Calculated properties

NiNa2F5 (C2/c, No. 15) / r²SCAN+U / mean force-constant self-term for Na 62 N/m / mean force-constant self-term for Ni 509 N/m / mean force-constant self-term for F 128 N/m
Mo2BP (P6_3/mmc, No. 194), on the lattice of Ta2BP / DFT-r2SCAN / electronic density of states near the Fermi level (within about 0.2 eV) 0.640 states/eV per atom
C10H13N3O (P-1, No. 2) / r²SCAN+rVV10 / NN H–N separation 1.02 Å / NN C–H separation 1.09 Å / NN C–N separation 1.16 Å / NN C–O separation 1.35 Å / shortest C–C distance 1.39 Å
InNi12Si3 (P4/mmm, No. 123) / BEEF-vdW / electronic density of states near the Fermi level (within about 0.4 eV) 0.900 states/eV per atom
NiPt3 (R-3m, No. 166), (11-20) facet, 4.1 Å film / DFT-HSE06 / electronic density of states near the Fermi level (within about 0.2 eV) 0.275 states/eV per atom / spin polarization near the Fermi level -19.16 % / maximum site-projected spin moment 1.394 μ_B
GaAu2Ca (P6_3/mmc, No. 194) / DFT-r2SCAN / ΔEf -0.6 eV/atom
AlLuO3 perovskite / DFT-r2SCAN / frequency of the highest polar LO mode 758 cm^-1
Sn2HgBa (Cmcm, No. 63) / r²SCAN+rVV10 / ΔEf -0.5 eV/atom